Crystal	Space group	Theory	Calculated blueshift of the absorption onset from the bandgap [eV]	Threshold energy for direct absorption of 10 per micrometer [eV]	α at 589 nm (direct transitions only) [per μm]	Ideal PCE at 0.5 μm absorber thickness (direct transitions only) [%]
TaC10N2H10Cl4	C2/m	r²SCAN+rVV10 shifted to the HSE06 gap	0.45	2.43	0.43	13.3